First-principles data

[r²SCAN] Sr2Mg5Ag4 in Immm: energy above the convex hull = 74 meV atom⁻¹, cohesive energy (E_coh) = 2.29 eV/atom, D(E_F) = 0.48 per eV per atom, band value of the electronic specific heat coefficient = 12.3 mJ/(mol K²), mass density = 4.54 g/cc
[r²SCAN] Sr₂NiCu₃Sb₄ in P-4m2: energy above the convex hull = 67 meV atom⁻¹, cohesive energy (E_coh) = 3.50 eV/atom, D(E_F) = 0.42 per eV per atom, band value of the electronic specific heat coefficient = 10.0 mJ/(mol K²), mass density = 6.88 g/cc, ΔE_f with SOC = -0.490 eV/atom
[r²SCAN] Ca4In2Al in R-3m: energy above the convex hull = 89 meV atom⁻¹, cohesive energy (E_coh) = 2.76 eV/atom, D(E_F) = 0.35 per eV per atom, band value of the electronic specific heat coefficient = 5.74 mJ/(mol K²), mass density = 3.19 g/cc
[r²SCAN] Mn5ZnGa4 in P4/mmm: cohesive energy (E_coh) = 3.10 eV/atom, D(E_F) = 0.47 per eV per atom, band value of the electronic specific heat coefficient = 11.1 mJ/(mol K²), mass density = 7.30 g/cc
[r²SCAN] Ba₂₁Al₄₀ in P31m: energy above the convex hull = 0.0 meV atom⁻¹, cohesive energy (E_coh) = 3.35 eV/atom, D(E_F) = 0.39 per eV per atom, band value of the electronic specific heat coefficient = 55.5 mJ/(mol K²), mass density = 3.91 g/cc
[r²SCAN] Ta₂Cr₃Fe in R-3m: energy above the convex hull = 78 meV atom⁻¹, cohesive energy (E_coh) = 5.13 eV/atom, D(E_F) = 0.66 per eV per atom, band value of the electronic specific heat coefficient = 9.30 mJ/(mol K²), mass density = 11.67 g/cc, ΔE_f with SOC = 0.040 eV/atom
[PBEsol+DMFT] Co₂Pt in P-3m1, +2% biaxial strain in the (0001) plane, other dimensions held: electronic specific-heat coefficient γ = 59.34 mJ/(mol K²)
[PBEsol+DMFT] MgTaCo₂ in P4/mmm: electronic specific-heat coefficient γ = 15.820 mJ/(mol K²)